Computed values

ZrReSi (space group P-62m, hexagonal)
functional: DFT-r2SCAN
net moment: 0.00 μB/formula unit

GaO (space group Aea2, orthorhombic)
functional: DFT-r2SCAN
total magnetic moment per formula unit: 0.00 μB

TaMnNi4 (space group F-43m)
functional: DFT-r2SCAN
net magnetic moment: 4.57 μB/formula unit

Sc4PdAl (space group F-43m, cubic)
functional: DFT-r2SCAN
net magnetisation per formula unit: 0.86 μ_B

KHf4N5 (space group R-3m, rhombohedral)
functional: r2SCAN+rVV10
magnetic moment: 0.00 μB per formula unit

TaMnFeSi (space group F-43m, cubic)
functional: DFT-r2SCAN
total spin moment: 0.00 μB per formula unit

Hg2AuTe2F (space group Pm, monoclinic)
functional: r2SCAN+D4
net magnetisation per formula unit: 0.00 μ_B

KLiPt3Zn2Al3 (space group P4/nmm, tetragonal)
functional: r2SCAN+rVV10
total magnetic moment: 0.00 μB per formula unit

Y7Pt2Se2 (space group Imm2, orthorhombic)
functional: r2SCAN+rVV10
magnetic moment: 0.00 μB/formula unit

Ca3InMnO6 (space group C2/c, monoclinic)
functional: PBE+U
remark: another spin order may be lower
magnetic moment per formula unit: 4.00 μB

MoIr2Co (space group Amm2, orthorhombic)
functional: DFT-r2SCAN
remark: other calculations of this phase find no net moment
total magnetic moment per formula unit: 1.30 μB

BaZnBiAs (space group I4/mmm)
functional: r2SCAN+rVV10
magnetic moment: 0.00 μB per formula unit

Fe4IrCoSi2 (space group P-4m2, tetragonal)
functional: DFT-PBEsol
total spin moment per formula unit: 9.48 μB

K3C4S (space group R-3m, rhombohedral)
functional: DFT-PBEsol
magnetic moment per formula unit: 0.00 μB

CrFeP (space group Pnma, orthorhombic)
functional: DFT-PBE
magnetic moment: 0.00 μB per formula unit

NiPt5Be (space group P4/mmm, tetragonal)
functional: DFT-r2SCAN
total magnetic moment: 0.00 μB/formula unit

NaSnF3 (space group Pnma)
functional: DFT-r2SCAN
net moment per formula unit: 0.00 μB

Na2HfF6 (space group P-31m)
functional: DFT-PBEsol
magnetic moment: 0.00 μB/formula unit

Ti5In3 (space group Cmmm, orthorhombic)
functional: DFT-r2SCAN
magnetic moment per formula unit: 5.67 μB

LaBiO2Se (space group I4mm, tetragonal)
functional: r2SCAN+rVV10
total magnetic moment: 0.00 μB/formula unit

CaMgPdSn (space group F-43m, cubic)
functional: r2SCAN+rVV10
magnetic moment per formula unit: 0.00 μB

CeThN3 (space group C2/m, monoclinic)
functional: DFT-PBEsol
magnetic moment: 0.00 μB/formula unit

ScMn2Al5 (space group I4/mmm, tetragonal)
functional: DFT-PBEsol
total magnetic moment: 0.00 μB/formula unit

AlB2P3O12 (space group P1, triclinic)
functional: DFT-r2SCAN
magnetic moment: 0.00 μB per formula unit

EuTiGe3O9 (space group P-6c2, hexagonal)
functional: PBE+U
remark: another spin order may be lower
net magnetic moment: 7.0 μB/formula unit

LiMg3Zr4N8 (space group P-4m2, tetragonal)
functional: DFT-r2SCAN
total magnetic moment: 0.82 μB/formula unit

ReAsTeO7 (space group Pc, monoclinic)
functional: r2SCAN+rVV10
magnetic moment per formula unit: 0.00 μB

UMgAsN (space group P4/nmm, tetragonal)
functional: DFT-r2SCAN
remark: the magnetic order is undecided
magnetic moment per formula unit: 2.0 μB

CsRbPd2Cl6 (space group Fm-3m, cubic)
functional: r2SCAN+rVV10
magnetic moment per formula unit: 0.00 μB

Ta2NbO7F (space group Cmmm, orthorhombic)
functional: DFT-r2SCAN
magnetic moment per formula unit: 0.00 μB

CsK4Bi2 (space group R-3m)
functional: r2SCAN+rVV10
magnetic moment: 0.00 μB/formula unit

LiLaTe2 (space group R-3m, rhombohedral)
functional: r2SCAN+rVV10
total magnetic moment per formula unit: 0.00 μB